[r²SCAN] Ni2CuB in C2/m: net spin moment = 0.00 μB per atom
[r2SCAN+rVV10] film of V3B2 (201) on Bi2MoO6 (100): smallest cross-interface atomic separation = 1.88 Å, interface dipole = -0.11 eV